r²SCAN predicts that NiPtGa2 in C2/m, #12 has an average Bader volume per Ni atom of 12.5 Å3, an average Bader volume per Pt atom of 19.5 Å3 and an average Bader volume per Ga atom of 13.6 Å3.
r²SCAN gives Yb4Rh7Ge6 in Im-3m, #229 a total magnetic moment per atom of 0.06 μB per atom.
r2SCAN+rVV10 predicts that Mg5Te4S in I-4m2 (at 300 K) has a phonon thermal conductivity in the a direction inside one 100 nm grain of 4.7 W/m·K, a lattice thermal conductivity κL of an individual 100 nm crystallite along the b axis of 4.7 W/m·K and a κL ∥ c (within one 100 nm grain) of 2.1 W/m·K.
r²SCAN gives Sr2RhIrO8 in P-1, #2 a Sr-site Vzz of -4.51 ×10²¹ V/m², an asymmetry parameter η of the Sr EFG tensor of 0.67, an unsigned quadrupole coupling constant (QCC) of Sr of 33.3 MHz, a highest nuclear quadrupole resonance frequency of strontium of 5.34 MHz and a Rh-site Vzz of 4.72 ×10²¹ V/m².
HSE06 predicts that BaYOsO6 in P312 has a theoretical band gap Eg of 1.29 eV.
r2SCAN+rVV10 predicts that Pm-3m ScPt(110) on Fm-3m LuS(100) has an ideal work of separation of 1.51 J/m2, a shortest nearest-neighbour distance across the interface of 2.72 Å and a work function difference (ScPt minus LuS) of 1.26 eV.
r2SCAN+rVV10 gives amorphous Ge32P12S38Te18 (remark: a learned potential made the glass; this method failed its lab check; its conductivities tend to be low) a vibrational thermal conductivity at 100 K in the Allen–Feldman model of 0.152 W/m·K, a vibrational thermal conductivity at 150 K in the Allen–Feldman model of 0.165 W/m·K, a vibrational thermal conductivity at 200 K in the Allen–Feldman model of 0.172 W/m·K, a vibrational thermal conductivity at 250 K in the Allen–Feldman model of 0.175 W/m·K, a vibrational thermal conductivity at 400 K in the Allen–Feldman model of 0.179 W/m·K and a vibrational thermal conductivity at 500 K in the Allen–Feldman model of 0.180 W/m·K.
ωB97X gives Cu2ZnSnS2Se2 in C2, #5 a theoretical band gap Eg of 5.44 eV.
r²SCAN gives Y3MgZn8 in R3m, #160 a number of 4d electrons per yttrium atom in filled states of 2.8, a centre of gravity of the occupied Y 4d states with respect to the Fermi energy of -1.99 eV, a number of 3d electrons per zinc atom in filled states of 10 and a centre of gravity of the occupied Zn 3d states with respect to the Fermi energy of -7.48 eV.
GGA-PBEsol predicts that the (001) surface of Mg4In3 in Immm (11.1 Å film) has an electron work function of 3.61 eV.
r2SCAN+rVV10 predicts that amorphous Si35N33H21C11 (2.278 g/cm3) (remark: a learned potential made the glass) has a harmonic phonon specific heat at 100 K of 0.199 kJ/(kg K), a harmonic phonon specific heat at 150 K of 0.366 kJ/(kg K), a harmonic phonon specific heat at 200 K of 0.526 kJ/(kg K), a harmonic phonon specific heat at 250 K of 0.670 kJ/(kg K), a harmonic phonon specific heat at 300 K of 0.794 kJ/(kg K) and a harmonic phonon specific heat at 400 K of 0.984 kJ/(kg K).
r²SCAN predicts that Sr2Au4Ga3Bi in P-4m2 has an unsigned quadrupole coupling constant (QCC) of Bi of 255 MHz and a highest nuclear quadrupole resonance frequency of bismuth of 42.6 MHz.